Calculated properties

compound; symmetry; method; remark; result
TiNbSi2As2; P4mm, No. 99; BEEF-vdW; -; "cell volume V 96.52 Å³; number of formula units Z 1"
Hf2FeCo2IrAl2; P-4m2, No. 115; r²SCAN; -; cell volume V (Z = 1) 113.4 Å³
Ba3ZrOsO7; I4mm, No. 107; SevenNet-0 (machine-learned potential); -; cell volume V (24 atoms) 381.3 Å³
K3ScBr6; C2, No. 5; r2SCAN+rVV10; -; cell volume V (20 atoms) 735.6 Å³
MnCo2; P-3m1; PBEsol; -; "cell volume V 30.27 Å³; number of atoms in the cell 3"
Fe2SnGe; Fm-3m, No. 225; PBEsol; -; "cell volume V 211.9 Å³; number of formula units Z 4"
YRu3Si2; P6/mmm, No. 191; r²SCAN; -; cell volume V (Z = 1) 95.76 Å³
CaTi2Pt3; P4/mmm, No. 123; SevenNet-0 (machine-learned potential); doubtful: it relaxed to a cell whose proportions differ from the given one's by over 8%; cell volume V (Z = 1) 107.1 Å³
InGa2S3; Pnnm, No. 58; r2SCAN+rVV10; -; "cell volume V 547.0 Å³; number of formula units Z 4; volume per atom 22.79 Å³"
FePtCo2Mn8; Pm, No. 6; PET-OMat-S (machine-learned potential); -; "cell volume V 139.9 Å³; number of atoms in the cell 12"
LiAlV4O6; C2/m; r2SCAN+U; -; "cell volume V 229.7 Å³; number of atoms in the cell 24; volume per atom 9.570 Å³"
IrS2 (iridium disulphide); Pa-3, No. 205; MACE-MPA-0 (machine-learned potential); -; "cell volume V 187.3 Å³; number of formula units Z 4"
SnI4 (stannic iodide); P-43m, No. 215; r2SCAN+D3(BJ); -; "cell volume V 233.2 Å³; number of atoms in the cell 5"
Cu2MgSnSe4; I-4; r²SCAN; -; "cell volume V 384.0 Å³; number of formula units Z 2; volume per atom 24.00 Å³"
ZnMnCl4; Cmcm, No. 63; r2SCAN+U+rVV10; -; cell volume V (24 atoms) 542.4 Å³
Ti2IrAl5; C2/m, No. 12; HISS; -; "cell volume V 242.1 Å³; number of atoms in the cell 16; volume per atom 15.13 Å³"
AlSb2Se2Cl4; P-1, No. 2; r²SCAN; -; cell volume V (Z = 4) 1112 Å³
MnTi3O8; Cmmm, No. 65; r2SCAN+U; -; cell volume V (Z = 2) 243.8 Å³
Zn3CdAs4O14; P1, No. 1; PBEsol; -; "cell volume V 270.3 Å³; number of formula units Z 1"
GeSi4; I41/amd; r²SCAN; -; cell volume V (20 atoms) 412.2 Å³
Zr3TiSn4O12; Pm; r²SCAN; -; "cell volume V 283.8 Å³; number of formula units Z 1"
Zr3S4; Cmmm, No. 65; r²SCAN; -; "cell volume V 275.7 Å³; number of formula units Z 2"
YbHgSn; P63mc, No. 186; r²SCAN; -; "cell volume V 154.3 Å³; number of atoms in the cell 6; volume per atom 25.71 Å³"
LiPbNpCl6; P-31c, No. 163; r2SCAN+U; -; "cell volume V 508.5 Å³; number of formula units Z 2"
Cd2PI; R3m; PET-MAD-S 1.6 (machine-learned potential); -; "cell volume V (hexagonal axes) 381.0 Å³; number of atoms in the cell 12; volume per atom 31.75 Å³"
InP; P63/mmc; PET-OMAD-S (machine-learned potential); -; cell volume V (Z = 2) 82.96 Å³
1T-platinum disulphide; P-3m1, No. 164; r2SCAN+D3(BJ); -; "cell volume V (3 atoms) 55.51 Å³; volume per atom 18.50 Å³"
LaCuSiS4; I-4, No. 82; r²SCAN; -; "cell volume V 302.8 Å³; number of atoms in the cell 14"
TiTaN2; P-3m1, No. 164; PBEsol; -; "cell volume V 40.60 Å³; number of formula units Z 1"
Ag4Al7; C2/m, No. 12; r²SCAN; -; "cell volume V 359.0 Å³; number of atoms in the cell 22"
Mg2Hg2STe3; Pmm2, No. 25; PBEsol; -; "cell volume V 249.4 Å³; number of formula units Z 1"
Na3TeF; Pm-3m; CHGNet 0.3.0 (machine-learned potential); -; "cell volume V (5 atoms) 102.5 Å³; volume per atom 20.49 Å³"